Computed values

Crystal  Symmetry  Functional  Remark  Result
CoS  #129  LDA  -  magnetic moment 0.23 μB/formula unit
CoNi3Cu2  #99  LDA+SOC  another spin order may be lower  total spin moment 2.76 μB per formula unit
GaVO3  C2/c  r²SCAN+U  -  total spin moment 0.00 μB/formula unit
NpAsTe  #129  PBE  -  total spin moment per formula unit 0.00 μB
LiCu2F5  #63  PBEsol  other calculations of this phase find no net moment  total spin moment per formula unit 2.0 μB
MgAl2O4 spinel  Fd-3m  r2SCAN  -  magnetic moment 0.00 μB per formula unit
La2ZnMoO6  P-1  r²SCAN+U  -  magnetic moment 0.00 μB/formula unit
CoFe5O8  #53  r²SCAN+U  -  magnetic moment 7.0 μB per formula unit
MoRhCo2  #156  HSE06  another spin order may be lower  magnetic moment 4.09 μB per formula unit
Na3VO4  #31  r2SCAN  -  total magnetic moment per formula unit 0.00 μB
Fe3Ga2  #166  r2SCAN  -  magnetic moment per formula unit 6.52 μB
FeCo2PtB2  #42  PBEsol  another spin order may be lower  magnetic moment 4.11 μB per formula unit
FeCo2Ni  #187  PBE  another spin order may be lower  total magnetic moment per formula unit 6.14 μB
Zr3Nb2Si3N  #193  r2SCAN  -  magnetic moment 0.00 μB/formula unit
CrBrI2  #63  r²SCAN+rVV10  not the ground state  magnetic moment 3.0 μB per formula unit
TiClF  P63/mmc  PBEsol  another spin order may be lower  total spin moment per formula unit 0.87 μB
CdCl2-type CoCl2  -  r²SCAN+U+rVV10  -  net moment 0.00 μB/formula unit
LaCu3Sb2  #12  r²SCAN+rVV10  -  magnetic moment per formula unit 0.00 μB
NpBr3  #63  r²SCAN+rVV10  -  magnetic moment 0.00 μB per formula unit
Nb3S4  #176  r²SCAN+rVV10  -  total spin moment per formula unit 0.00 μB
C24H16Cu4N30  P-1  r²SCAN+rVV10  -  magnetic moment 2.00 μB/formula unit
VMnCoPt  Pmmm  PBEsol+SOC  doubtful  net magnetic moment 1.28 μB per formula unit
LuScCr4Si4  #11  r2SCAN  -  total magnetic moment 0.00 μB/formula unit
HfVSnS6  #8  HSEsol  another spin order may be lower  total spin moment 1.00 μB/formula unit